Computed values

1. SbS₂ (C2/m): HSE06 hybrid DFT calculated band gap 1.7 eV
2. RuIrB2 (P-6m2): r2SCAN meta-GGA ħω_p (intraband, unscreened) 5.69 eV, smallest principal Drude plasma energy ħω_p 3.44 eV, lowest plasmon excitation energy 13.37 eV, solar absorptivity of the opaque material 48 %, luminous transmittance of a 10 nm thick film 35 %, width of the energy range where the principal components of Re ε differ in sign 0.00 eV
3. SrPt2AlSn (P21/m): r2SCAN meta-GGA average atomic basin volume of strontium from Bader analysis 18.6 Å3, average atomic basin volume of platinum from Bader analysis 30.0 Å3, average atomic basin volume of aluminum from Bader analysis 8.7 Å3, average atomic basin volume of tin from Bader analysis 20.8 Å3
4. CuIn3P2S2 (P-4m2): r2SCAN + SOC (remark: The undoped crystal's own electrons and holes change the coefficient by 10 μV/K or more up to 10¹⁸ per cm³ at 300 K, up to 10¹⁹ at 600 K and up to 10²⁰ at 900 K, and the second set's often at heavier doping and lower temperature too. Those values, of which some even have their sign reversed, hang on the gap, and on giving electrons and holes the same relaxation time. r2SCAN usually makes a gap too narrow. HSE06 gives these bands a gap of 1.02 eV) intrinsic σ/τ at 300 K 0.0097 ×10¹⁸ per Ω m s, intrinsic σ/τ at 600 K 0.37 ×10¹⁸ per Ω m s, intrinsic σ/τ at 900 K 1.4 ×10¹⁸ per Ω m s